Calculated properties

crystal, space group, theory, E_above_hull [meV/atom], E_coh [eV per atom], density ρ [g/cm3]
C4H18Cl3GdN6O8, C2/c, r2SCAN+rVV10, 38, 4.31, 2.18